{"formula": "Rb2GaTe3O12", "sg": "R-3m", "xc": "r2SCAN", "unit cell volume (hexagonal axes, Z = 3) [Å³]": 773.3}
{"formula": "AlInB2PAs3", "sg": "Cm", "xc": "r2SCAN", "unit cell volume [Å³]": 297.1, "number of atoms in the cell": 16}
{"formula": "Ni", "sg": "Fm-3m", "xc": "PBE", "unit cell volume (4 atoms) [Å³]": 43.55}
{"formula": "InGa2NAs2", "sg": "Cm", "xc": "r2SCAN", "unit cell volume (Z = 2) [Å³]": 238.9}
{"formula": "MgBeCdSe3", "sg": "Cc", "xc": "PBEsol", "unit cell volume (24 atoms) [Å³]": 555.1, "volume per atom [Å³]": 23.13}
{"formula": "RbHg2InSe4", "sg": "I222", "xc": "r²SCAN+rVV10", "unit cell volume [Å³]": 498.2, "number of formula units Z": 2, "volume per atom [Å³]": 31.14}
{"formula": "Y5GaGe3", "sg": "Cm", "xc": "PBEsol", "unit cell volume (18 atoms) [Å³]": 417.1}
{"formula": "Al5N4P", "sg": "Imm2", "xc": "r²SCAN+SOC", "unit cell volume [Å³]": 239.2, "number of formula units Z": 2}
{"formula": "Ag3(AsF6)F2", "sg": "C222", "xc": "r²SCAN+rVV10", "unit cell volume [Å³]": 376.3, "number of formula units Z": 2}
{"formula": "BaMoS3", "sg": "Pm", "xc": "r2SCAN", "unit cell volume [Å³]": 2198, "number of atoms in the cell": 80, "volume per atom [Å³]": 27.47}
{"formula": "NaB6C", "sg": "Amm2", "xc": "HSE06", "unit cell volume [Å³]": 255.1, "number of atoms in the cell": 32, "volume per atom [Å³]": 7.973}
{"formula": "Ru3Al5", "sg": "Amm2", "xc": "HSE06", "unit cell volume [Å³]": 225.6, "number of atoms in the cell": 16}
{"formula": "CdBe3S3Te", "sg": "R3m", "xc": "r2SCAN", "unit cell volume (hexagonal axes, 24 atoms) [Å³]": 455.1, "volume per atom [Å³]": 18.96}
{"formula": "LiAlS2", "sg": "R3m", "xc": "PBE", "unit cell volume (hexagonal axes, 12 atoms) [Å³]": 241.7}
{"formula": "TlNiVBr6", "sg": "C2", "xc": "r²SCAN+U+rVV10", "unit cell volume [Å³]": 540.4, "number of formula units Z": 2}
{"formula": "MgGaAlSe2Te2", "sg": "C2", "xc": "PBEsol", "unit cell volume [Å³]": 395.2, "number of formula units Z": 2}
{"formula": "Sc2InGaO6", "sg": "P-6m2", "xc": "rSCAN", "unit cell volume [Å³]": 120.2, "number of formula units Z": 1}
{"formula": "Lu6PS4", "sg": "Cmcm", "xc": "r2SCAN", "unit cell volume [Å³]": 888.5, "number of atoms in the cell": 44}
{"formula": "C14 Laves phase BaMg2", "xc": "LDA", "unit cell volume [Å³]": 370.8, "number of atoms in the cell": 12, "volume per atom [Å³]": 30.90}
{"formula": "TiSiO4", "sg": "Cmmm", "xc": "PBEsol", "unit cell volume (Z = 2) [Å³]": 109.4}
{"formula": "Cs3MgGe2Br9", "sg": "R3m", "xc": "r2SCAN", "unit cell volume (hexagonal axes, 45 atoms) [Å³]": 1592}
{"formula": "alpha-WB", "sg": "I41/amd", "xc": "MACE-MPA-0 (machine-learned potential)", "unit cell volume (16 atoms) [Å³]": 167.5}
{"formula": "LuHf2In5", "sg": "Cmmm", "xc": "PET-OMAD-S (machine-learned potential)", "unit cell volume [Å³]": 352.5, "number of atoms in the cell": 16}
{"formula": "BaCaHf2O6", "sg": "P4/mmm", "xc": "r2SCAN", "unit cell volume (10 atoms) [Å³]": 139.4}